Simulation summary

CdGeAsP (space group I2_12_12_1, orthorhombic); LDA; enthalpy of mixing ΔH_mix from the I-42d end members CdGeP2 and CdGeAs2: 5.580 meV per atom; highest Γ-point phonon frequency of the simulation cell: 356.6 cm⁻¹